Simulation summary

| crystal | space group | case | functional | remark | midgap formation energy [eV] |
|---|---|---|---|---|---|
| rhombohedral ZrS₂ | R-3m | Er_Zr, at the allowed chemical potentials that minimize its formation energy | r²SCAN+rVV10 with HSE06 band edges | - | 0.97 |
| Sc2Se2S | C2/m | interstitial Sc, in the growth that favours it most | r²SCAN with HSE06 band edges | further charges may be stable | -0.95 |
| monoclinic SnCdCu₂Se₂S₂ | C2 | V_S, at the allowed chemical potentials that minimize its formation energy | r²SCAN with HSE06 band edges | further charges may be stable | 0.96 |
| sillenite-type Bi₁₂GeO₂₀ | - | N_O, 8c site (0.3, 0.3, 0.3), most favorable growth conditions for this defect | r²SCAN with HSE06 band edges | further charges may be stable | 2.75 |